Calculated properties

ZnSe(100) (F4̄3m)/BaTiO₃(100) (P4mm) junction, coincidence cell 2 by r2SCAN+rVV10 -> work of separation W_sep 1.13 J m-2, shortest nearest-neighbor distance across the interface 1.92 Å, interface dipole Δ 0.140 eV
Mg₂Ge(111) (Fm3̄m)/Si₃N₄(0001) (P6₃/m) junction by r2SCAN+rVV10 -> work of separation W_sep 2.54 J m-2, shortest nearest-neighbor distance across the interface 2.16 Å, interface dipole Δ -1.91 eV
Fm-3m RbI(100) on Pnma CsPbBr3(010) by r2SCAN+rVV10 -> work of separation W_sep 0.280 J m-2, shortest nearest-neighbor distance across the interface 3.40 Å, interface dipole Δ -0.743 eV
Fe(110) on Y2SiO5(−111) (X2 oxyorthosilicate structure) by r2SCAN+rVV10 (remark: this method failed a lab check: a work of adhesion's change between two substrates) -> work of separation W_sep 1.39 J m-2, W_adh (upper limit 2 × metal surface energy) 1.39 J m-2, wetting angle 121 °